Simulation summary

TmPO4 (I41/amd) by DFT (r2SCAN) => isochoric specific heat at 298 K 0.373 J/(g K)
MnAl2TeO8 (Cmmm) by r2SCAN+U => isochoric specific heat at 298 K 0.547 J/(g K)
FeTi4(PO4)6 (P-1) by r2SCAN+U => isochoric specific heat at 298 K 0.687 J/(g K)
CsMnF4 (P4/n) by r2SCAN+U => isochoric specific heat at 298 K 0.491 J/(g K)